* LaNi₅Ge₃ [Cmcm]: DFT-r2SCAN first-neighbor distance r(Ni–Ge) 2.27 angstrom, first-neighbor distance r(La–Ge) 3.16 angstrom
* AgPdCrO₄ [Imma]: r²SCAN+U lattice vibrational free energy at 50 K 67 meV atom⁻¹, lattice vibrational free energy at 100 K 65 meV atom⁻¹, lattice vibrational free energy at 200 K 56 meV atom⁻¹, lattice vibrational free energy at 298 K 40 meV atom⁻¹, lattice vibrational free energy at 600 K -46 meV atom⁻¹, lattice vibrational free energy at 1000 K -215 meV atom⁻¹
* SiO₂ (101̄0) [P3₂21] with a Ta₅Si₃ (101) [I4/mcm] overlayer: r²SCAN+rVV10 shortest interatomic distance across the interface 1.89 angstrom
* ZrRhIr₂ [P4/mmm]: DFT-r2SCAN perceptual lightness L* 77, a* 5, CIELAB b* (+ yellow, − blue) -2, CIELAB chroma C* 6
* Ga₃AlN₃P [Pm], neutral nitrogen interstitial, 32-atom simulation cell: DFT-r2SCAN maximum host-atom displacement 0.422 angstrom
* Ba₂Sm₂MnFe₂ScO₁₁ [P2₁]: DFT-r2SCAN average volume per atom 13.0 Å3/atom
* SrVO(PO₄) [C2/c], calculated at 600 K: r²SCAN+U κph ∥ a 2.3 W/m-K, κL along b 2.0 W/m-K, κ_lat (c axis) 2.5 W/m-K
* BaBiCoO₄ [P1̄]: r²SCAN+U E(VB) − E(VB−1) in the spin channel of the valence-band maximum 0.11 eV
* Ta5MnFe4 [P4/mmm]: DFT-r2SCAN formation energy from the elements -0.06 eV atom⁻¹
* RbV(SO₄)₂ [P3̄]: r²SCAN+U depth of the other spin channel's band edge below the valence band maximum 1.56 eV, CBM offset between the two spin channels 1.30 eV
* CaYRh2In4 [Amm2]: DFT-r2SCAN electron occupation of the 5p subshell per indium atom 2.2, band center ε_5p − EF of occupied In states -2.82 eV
* Ca₄Fe₉O₁₇ [P1]: r²SCAN+U ratio of bulk to shear moduli (K/G) 2.52, longitudinal speed of sound 7.14 km/s, transverse speed of sound 3.63 km/s, average sound speed v_avg 4.07 km/s, θD 532 K, lower limit of lattice thermal conductivity 1.5 W/m-K
* Cs₂Ce₂SnS₆ [C2/m]: r²SCAN+rVV10 convex hull distance ΔE_hull 89 meV atom⁻¹, E_coh 4.57 eV atom⁻¹, ρ 4.00 g/cm3, formation energy with SOC -1.643 eV atom⁻¹
* ZrAs₂O₇ [P2₁/c]: r²SCAN + SOC band gap Eg including spin-orbit coupling (r2SCAN) 4.84 eV
* ZnCoGe₂O₆ [P2₁/c]: r²SCAN+U shifted to the HSE06 gap zero-frequency electronic refractive index 1.86, optical permittivity ε_opt 3.48, refractive index at 589 nm 1.90, long-wavelength refractive-index anisotropy 0.030, double refraction for 589 nm light 0.030, V-number 34
* Ge0.9375Sn0.0625/In0.125Ga0.875As on Ge(110): HSE06 + SOC valence band lineup (Ge₀.₉₃₇₅Sn₀.₀₆₂₅ measured from In₀.₁₂₅Ga₀.₈₇₅As) 0.640 eV, theoretical energy gap of Ge₀.₉₃₇₅Sn₀.₀₆₂₅ 0.482 eV, theoretical energy gap of In₀.₁₂₅Ga₀.₈₇₅As 1.110 eV
* weissbergite (TlSbS2) [P-1]: r²SCAN+rVV10 electron occupation of the 3p subshell per sulfur atom 4.6, band center ε_3p − E_VBM of occupied S states -2.39 eV
* TiNb4C4 [I4/m]: DFT-PBEsol electronic density of states near the Fermi level (within about 0.2 eV) 0.488 states/eV per atom, Hill shear modulus 156.3 GPa, modulus of elasticity (Hill average) 386.0 GPa, elastic constant C11 448.7 GPa, elastic constant C12 123.5 GPa, elastic constant C13 123.5 GPa
* LiSeAsO [Cm]: DFT-PBEsol mh* (harmonic average over directions) 0.186 mₑ
* CoCr₂O₄ (100) [Fd3̄m] with a Ti₃AlC (100) [Pm3̄m] overlayer: r²SCAN+rVV10 shortest interatomic distance across the interface 1.93 angstrom, interface dipole (ID) -0.46 eV
* Rb2PtBrCl3 [Amm2]: r²SCAN+rVV10 stiffness matrix element C11 24.9 GPa, stiffness matrix element C12 10.9 GPa, stiffness matrix element C13 10.6 GPa, stiffness matrix element C22 26.7 GPa, stiffness matrix element C23 9.8 GPa, stiffness matrix element C33 22.0 GPa
* Mg2HgCdTe4 [P3m1]: SevenNet-0 (machine-learned potential) incompressibility 36 GPa
* LaGdO2 [R-3m]: DFT-r2SCAN elastic shear modulus 79 GPa, Young's modulus 196 GPa
* Rb₂NaCrI₆ [C2/m]: r²SCAN+U+rVV10 E(VB) − E(VB−1) in the spin channel of the valence-band maximum 0.00 eV